Crystal	Space group	Case	Method	Remark	Calculated bandgap [eV]	measured
Ba2 K1 Na1 S3	R3m, no. 160	-	HSE06	-	3.6	-
O2 Si1	Cm, no. 8	-	HSE06	-	7.4	O2 Si1 (quartz, P3121): band gap = 9.0 eV (approximate)
Ce2Rh3Bi5	Cmc21	-	HSE06	-	0.0	-
N6 Ti1 Zn3 Zr2	P31m, no. 157	-	HSE06	-	2.9	-
double perovskite Cs2KTbCl6	-	-	HSE06	4f levels left out	6.6	-
Ge1 Mo1 Si1 Ta1 Ti2	Pm, no. 6	SL with (m, n) = (2, 2)	PBEsol	-	0.0	-
Ag4 F7 Mg1	C2/m, no. 12	-	HSE06	-	0.0	-
Ba1 Fe1 O6 Ru1 Sr1	R-3m, no. 166	SL with (m, n) = (2, 2)	HSE06	-	1.5	-
RbLi2Sb	R-3m	-	PBEsol	-	0.5	-
zinc blende CuCl	F-43m, no. 216	-	B3LYP	-	2.6	band gap = 3.4 eV (zincblende)
P2Se7	P-1	-	HSE06	-	1.7	-
Cd1 Li2 Te4 Th1	P2/m, no. 10	-	r2SCAN+SOC	-	1.1	-
Cu2 S1	P43212, no. 96	-	HSE06	-	1.5	Cu2 S1 (γ): band gap = 1.26 eV (80 K, indirect, converted from CdS, transmission and reflection)
(010)-oriented La2 Ni1 Sb1 surface	Pnma, no. 62	9.0 Å thick layer	HSE06	-	0.0	-
Ca1 S4 Sn1 Sr2	P2/m, no. 10	-	HSE06	-	2.5	-
Rb5Hf2F13	C2/m	-	HSE06	-	8.4	-
La1 Se2 Y1	P4/mmm, no. 123	-	HSE06	-	0.0	-
ordered Cs1.5Rb0.5SeO3	P-3m1, no. 164	-	HSE06	-	5.5	-
Rb2AgSb	Cmcm	-	HSE06	-	1.8	-
Mg2Pd4AuBi	R-3m	-	HSE06	-	0.0	-
Br1 Cl1 Lu1 Sc1 Te2	Pmm2, no. 25	(001) biaxial strain, ε = +3%	LDA	-	0.5	-
Cs5 F2 Nb1 O4	Amm2, no. 38	-	HSE06	-	5.2	-
Fe1 Ni5 Pd1 Pt1	P4/mmm, no. 123	-	PBEsol	-	0.0	-
Ag3 Br4 Rb1	I-42m, no. 121	-	HSE06	-	2.0	-
Ca2 H4 Pd1	I4/mmm, no. 139	-	GW (G0W0@r2SCAN)	-	0.4	-
PtC8H12S4	P-1, no. 2	-	HSE06	-	0.7	-
Ga2 Mg2 S3 Te2	P-3m1, no. 164	-	HSE06	-	2.0	-
K2Mn(SO4)2·2H2O	P-1	-	HSE06	-	5.9	-
Y3NbPt12	P4/mmm	-	r²SCAN	-	0.0	-
In1 Re1	P6/mmm, no. 191	-	HISS	-	0.0	-
Cu1 O4 Sc2	P212121, no. 19	-	r²SCAN	-	1.4	-
Pb3 Si2 Sn5	Cm, no. 8	-	HSE06	-	0.0	-